DFT results

Task: estimate the DFT (r2SCAN) result for NiCu5Au6 (No. 71).
Answer: Ni 3d partial density of states at the Fermi level per eV per Ni atom 0.90, Cu 3d partial density of states at the Fermi level per eV per Cu atom 0.10 and Au 5d partial density of states at the Fermi level per eV per Au atom 0.097

Task: estimate the r²SCAN+U result for CsMo(AsO4)2 (No. 2).
Answer: As–O nearest-neighbor distance 1.63 Å, Mo–O nearest-neighbor distance 1.90 Å and Cs–O nearest-neighbor distance 3.17 Å

Q: What does DFT (r2SCAN) give for Ta8Cr (No. 139)?
A: The bulk modulus is 159 GPa.

Task: estimate the DFT (r2SCAN) result for Y2CuAuAl6 (No. 99).
Answer: phonon energy at 50% accumulation of the 77 K electrical resistivity 12 meV